Crystal, Symmetry, Theory, Result
Co2Nb2BaAs4, No. 53, r2SCAN meta-GGA, volume of the unit cell 410.9 Å³; number of atoms in the cell 18
Zn2NiRh, No. 123, GGA-PBEsol, volume of the conventional unit cell 49.54 Å³; number of atoms in the cell 4; volume per atom 12.38 Å³